Simulation summary

1. ZnScCrS₄ in Imma: r²SCAN E_above_hull 30 meV/atom, E_coh 4.40 eV/atom, density 3.58 g/cm3
2. palladium(II) fluoride in P2₁/c: r2SCAN+rVV10 E_above_hull 74 meV/atom, E_coh 3.43 eV/atom, density 5.96 g/cm3 [experimental value: PdF2 (phase not stated): cohesive energy 3.46 eV per atom (heats of formation), density 5.76 g/cm³]
3. Nb2Pd3Se8 in Pbam: r²SCAN E_above_hull 0.0 meV/atom, E_coh 4.22 eV/atom, density 6.19 g/cm3
4. Rb₂MnSe₂ in Ibam: r2SCAN+rVV10 E_above_hull 0.0 meV/atom, E_coh 3.39 eV/atom, density 3.96 g/cm3
5. Cs₂PuI₂Cl₄ in C2/m: r2SCAN+rVV10 E_above_hull 21 meV/atom, E_coh 3.54 eV/atom, density 4.52 g/cm3, formation enthalpy with spin-orbit coupling -2.061 eV/atom
6. BaSnS₂ in P2₁/m: r2SCAN+rVV10 E_above_hull 97 meV/atom, E_coh 4.39 eV/atom, density 4.62 g/cm3, formation enthalpy with spin-orbit coupling -1.428 eV/atom [experimental value: BaSnS2 (monoclinic, P21/c): density 4.65 g/cm³ (calculated from X-ray cell)]
7. RbH₂Cl in Pmmn: r2SCAN+rVV10 E_above_hull 31 meV/atom, E_coh 2.82 eV/atom, density 2.37 g/cm3
8. Ni2Te3O8 in C2/c: r2SCAN+U E_above_hull 0.0 meV/atom, density 5.64 g/cm3, formation enthalpy with spin-orbit coupling -1.213 eV/atom
9. C₁₀H₉ClN₂O₄ in P2₁: r2SCAN+rVV10 E_above_hull 364 meV/atom, E_coh 4.88 eV/atom, density 1.68 g/cm3
10. Ni(NO₃)₂·2H₂O in P2₁/c: r2SCAN+U+rVV10 E_above_hull 0.0 meV/atom, density 2.68 g/cm3
11. Ag2PuBr6 in P21/c: r2SCAN+rVV10 E_above_hull 19 meV/atom, E_coh 3.16 eV/atom, density 6.05 g/cm3, formation enthalpy with spin-orbit coupling -1.065 eV/atom
12. Nb₃PoCl₇ in P6₃mc: r2SCAN+rVV10 E_above_hull 18 meV/atom, E_coh 4.38 eV/atom, density 4.36 g/cm3, formation enthalpy with spin-orbit coupling -1.466 eV/atom
13. strontium hydrogen selenite in P1̄: r2SCAN+rVV10 E_above_hull 0.0 meV/atom, E_coh 4.13 eV/atom, density 3.87 g/cm3
14. C₁₂H₂₈Br₁₂Cu₆N₄Pb in R3̄: r2SCAN+rVV10 E_above_hull 115 meV/atom, E_coh 3.83 eV/atom, density 3.63 g/cm3, formation enthalpy with spin-orbit coupling -0.288 eV/atom
15. C₆H₁₄N₂O₂Si in P1̄: r2SCAN+rVV10 E_above_hull 368 meV/atom, E_coh 4.18 eV/atom, density 1.25 g/cm3
16. Tl2Cr2US6 in C2/m: r²SCAN E_above_hull 28 meV/atom, E_coh 4.23 eV/atom, density 5.91 g/cm3, formation enthalpy with spin-orbit coupling -1.080 eV/atom
17. arsenic oxychloride in P2₁/c: r2SCAN+rVV10 E_above_hull 5 meV/atom, E_coh 3.53 eV/atom, density 3.23 g/cm3
18. Cs₃Fe₂F₉ in P6₃/mmc: r2SCAN+U E_above_hull 0.0 meV/atom, density 4.40 g/cm3
19. SrAg₂SiS₄ in I222: r²SCAN E_above_hull 0.0 meV/atom, E_coh 4.02 eV/atom, density 4.34 g/cm3 [experimental value: SrAg2SiS4 (tetragonal, I-42m): density 4.379 g/cm³ (X-ray density)]
20. CH₄NaO₇P₂Sm in P2₁/c: r2SCAN+rVV10 (remark: 4f levels left out) E_above_hull 59 meV/atom, density 3.65 g/cm3
21. beta-calcium chromite: r2SCAN+U E_above_hull 0.0 meV/atom, density 4.82 g/cm3 [experimental value: density 4.87 g/cm³ (β)]
22. BaPbCd₂F₈ in I4̄m2: r²SCAN E_above_hull 45 meV/atom, E_coh 4.06 eV/atom, density 6.41 g/cm3, formation enthalpy with spin-orbit coupling -2.854 eV/atom
23. indium tantalate in Pnc2: r²SCAN E_above_hull 30 meV/atom, E_coh 6.22 eV/atom, density 8.23 g/cm3, formation enthalpy with spin-orbit coupling -2.598 eV/atom
24. zinc ferrite in R3m: r2SCAN+U E_above_hull 18 meV/atom, density 5.34 g/cm3 [experimental value: ZnFe2O4 (spinel, Fd-3m): density 5.35 g/cm³]
25. KMoH₂Cl₈ in P1̄: r2SCAN+U+rVV10 E_above_hull 31 meV/atom, density 2.27 g/cm3
26. Ba₅Sr₄Mg₂ in Pbam: r²SCAN E_above_hull 29 meV/atom, E_coh 1.90 eV/atom, density 2.97 g/cm3
27. La(H2PO2)3·H2O in P-1: r2SCAN+rVV10 E_above_hull 54 meV/atom, E_coh 4.35 eV/atom, density 2.69 g/cm3
28. ordered CaBr₀.₅Cl₁.₅ in C2/m: r2SCAN+rVV10 E_above_hull 23 meV/atom, E_coh 4.30 eV/atom, density 2.61 g/cm3
29. Ba₃V(BO₃)₃ in R3̄: r2SCAN+U E_above_hull 0.0 meV/atom, density 4.98 g/cm3
30. titanium niobium oxide in P1: r²SCAN E_above_hull 5 meV/atom, E_coh 6.76 eV/atom, density 4.30 g/cm3 [experimental value: TiNb2O7 (monoclinic, C2/m): density 4.34 g/cm³]
31. RbHgPdF₆ in C2: r²SCAN E_above_hull 71 meV/atom, E_coh 3.05 eV/atom, density 4.86 g/cm3, formation enthalpy with spin-orbit coupling -1.868 eV/atom
32. C₆H₂N₁₀O₁₀ in P2₁/c: r2SCAN+rVV10 E_above_hull 894 meV/atom, E_coh 4.46 eV/atom, density 1.97 g/cm3